{"compound": "ordered GaAs0.4Sb0.6", "space_group": "R-3m", "method": "PBEsol", "unit cell volume (hexagonal axes) [Å³]": 640.2, "number of atoms in the cell": 30}
{"compound": "CaSrSb4", "space_group": "P-1", "method": "PBEsol", "unit cell volume [Å³]": 346.2, "number of formula units Z": 2}
{"compound": "arsenopyrite-type RuAsS", "method": "HSE06", "unit cell volume [Å³]": 190.8, "number of atoms in the cell": 12}
{"compound": "In2CuSc3", "space_group": "P4/mmm", "method": "HSE06", "unit cell volume (Z = 1) [Å³]": 124.5}